crystal; symmetry; functional; average energy of a set of vacancies [eV]
Pb₃La₄; #220; r2SCAN+rVV10; 2.43
Ru₄MnTa₃; #123; r²SCAN; 1.20